Calculated properties

[DFT (r2SCAN)] Zn2SeS (P3m1): rms displacement along one axis (S, 0 K) = 5.0 pm, rms displacement along one axis (S, 300 K) = 9.3 pm, rms displacement along one axis (Zn, 0 K) = 4.8 pm, rms displacement along one axis (Zn, 300 K) = 10.7 pm, rms displacement along one axis (Se, 0 K) = 4.1 pm, rms displacement along one axis (Se, 300 K) = 9.5 pm
[DFT (r2SCAN)] SiCl3 (C2/m): rms displacement along one axis (Si, 0 K) = 5.8 pm, rms displacement along one axis (Si, 300 K) = 17.3 pm, rms displacement along one axis (Cl, 0 K) = 7.6 pm, rms displacement along one axis (Cl, 300 K) = 22.7 pm
[DFT (r2SCAN)] Na3LaNd2Te6 (C2/m): rms displacement along one axis (Na, 0 K) = 7.8 pm, rms displacement along one axis (Na, 300 K) = 16.0 pm, rms displacement along one axis (Te, 0 K) = 4.1 pm, rms displacement along one axis (Te, 300 K) = 11.0 pm, rms displacement along one axis (La, 0 K) = 3.9 pm, rms displacement along one axis (La, 300 K) = 10.9 pm